crystal & symmetry & theory & result \\
\hline
rhombohedral TlLa$_{7}$Cl$_{12}$ & R$\bar{3}$, #148 & r²SCAN+rVV10 & unit-cell volume (hexagonal axes) 1856 Å³; number of formula units Z 3 \\
rhombohedral Ba$_{2}$CoAl & R3m, #160 & DFT (LDA) & unit-cell volume (hexagonal axes) 385.9 Å³; number of atoms in the cell 12; volume per atom 32.16 Å³ \\
monoclinic Rb$_{2}$KEuI$_{6}$ & C2/m, #12 & r²SCAN+rVV10 & unit-cell volume 945.8 Å³; number of atoms in the cell 20 \\
In4SbAs3 & P-43m & DFT (LDA) & unit-cell volume 230.9 Å³; number of atoms in the cell 8 \\